According to sX-LDA, SnBeLi₂ (#216) has a volume of the conventional unit cell (Z = 4) of 228.2 Å³.

At the r2SCAN level, TaTiAlN₄ (#14) shows a volume of the conventional unit cell of 305.2 Å³, a number of formula units Z of 4 and a volume per atom of 10.90 Å³.

According to r²SCAN+U, TiMnO₃ (#167) has a volume of the conventional unit cell (hexagonal axes, 30 atoms) of 318.0 Å³.

At the PBEsol level, Zn₅Mg₂O₇ (#8) shows a volume of the conventional unit cell (Z = 2) of 331.7 Å³.

At the r2SCAN level, ZrMoGa3 (Pmma) shows a volume of the conventional unit cell (20 atoms) of 338.2 Å³.

At the AM05 level, NbInF₆ (#225) shows a volume of the conventional unit cell of 817.7 Å³ and a number of atoms in the cell of 32.

At the HSE06 level, AlZnNiSc (#216) shows a volume of the conventional unit cell (Z = 4) of 237.3 Å³.

According to PBE, AlBAsSb (R3m) has a volume of the conventional unit cell (hexagonal axes, Z = 3) of 258.9 Å³.

According to r2SCAN, Ag₅Pt₄ (#139) has a volume of the conventional unit cell (18 atoms) of 292.0 Å³.

According to r2SCAN, kesterite SnZnCu₂S₄ has a volume of the conventional unit cell (Z = 2) of 317.0 Å³.

At the r2SCAN level, Pd₆Ca₅Ge₆ (#229) shows a volume of the conventional unit cell (Z = 2) of 675.6 Å³.

According to SevenNet-0 (machine-learned potential), V₃Lu₂O₈ (#12) has a volume of the conventional unit cell (Z = 2) of 313.6 Å³ and a volume per atom of 12.06 Å³.